Computed values

| compound | space group | method | Pt–Al nearest-neighbor distance [angstrom] | NN Pt–Pt separation [angstrom] | Pt–In nearest-neighbor distance [angstrom] |
|---|---|---|---|---|---|
| Pt9InAl2 | P4/mmm | r2SCAN meta-GGA | 2.71 | 2.74 | 2.78 |